Calculated properties

Al8Ga6RuSc16Si [Fm-3m, no. 225] by r²SCAN → total spin moment 0.00 μB/formula unit
Pt2Co5Mn3 [P3m1, no. 156] by GGA-PBEsol (remark: doubtful: the run may have ended in a false, metastable or unconverged electronic or spin state; another spin order may be lower) → total spin moment 3.10 μB/formula unit
V2Ni3O6 [C2/m, no. 12] by r²SCAN → total spin moment 0.00 μB/formula unit
Ba2ScSbO6 [Fm-3m] by r²SCAN → total spin moment 0.00 μB/formula unit
MnSrF6 [R-3m, no. 166] by HSE06 (remark: other calculations of this phase find no net moment) → total spin moment 3.00 μB/formula unit
NaBO2 [R-3c, no. 167] by r²SCAN → total spin moment 0.00 μB/formula unit
Sn2Ni2NbSc [R3m, no. 160] by r²SCAN → total spin moment 0.00 μB/formula unit
MnTiB4 [P6/mmm, no. 191] by r²SCAN → total spin moment 0.00 μB/formula unit
AlY2O3Cl3 [C2/m, no. 12] by r2SCAN+D4 → total spin moment 0.00 μB/formula unit
AuU2Sb4 [P-4m2, no. 115] by r2SCAN+rVV10 → total spin moment 0.00 μB/formula unit
Cr2W [I4/mmm, no. 139] by r²SCAN → total spin moment 0.00 μB/formula unit
MnNi4 [I4/m] by WC → total spin moment 5.55 μB/formula unit
SnGeO4 [P-421m] by r2SCAN+rVV10 → total spin moment 0.00 μB/formula unit
LaCoP [P213] by GGA-PBE → total spin moment 0.00 μB/formula unit
TlAlF4 [P4/mbm] by r2SCAN+rVV10 → total spin moment 0.00 μB/formula unit
WTaSe2S2 [P-6m2, no. 187] by r²SCAN → total spin moment 0.00 μB/formula unit